First-principles data

Q: What does DFT-PBEsol give for WRuNi2 in P4/mmm, #123?
A: The unit cell volume (4 atoms) is 49.45 Å³.

Task: estimate the WC result for Pd2CuSn2 in P-3m1, #164.
Answer: unit cell volume (Z = 1) 92.24 Å³

Task: estimate the hybrid DFT (HSE06) result for MgTaZn in P4/nmm, #129.
Answer: unit cell volume (6 atoms) 106.1 Å³

Q: What does r2SCAN+rVV10 give for BaZr4Te8 in R-3m, #166?
A: The unit cell volume (hexagonal axes, Z = 3) is 1399 Å³.

Q: What does r2SCAN+D3(BJ)-ATM give for TaNbW2BC in P1?
A: The unit cell volume is 159.9 Å³ and the number of atoms in the cell is 12.

Task: estimate the DFT (LDA) result for BaSrHf2O6 in Fm-3m.
Answer: unit cell volume 548.0 Å³ and number of formula units Z 4

Q: What does LAK give for AgTaCl6 in R-3, #148?
A: The unit cell volume (hexagonal axes, Z = 3) is 606.9 Å³.

Task: estimate the DFT-PBEsol result for NiAs-type scandium monotelluride in P63/mmc, #194.
Answer: unit cell volume 98.18 Å³ and number of atoms in the cell 4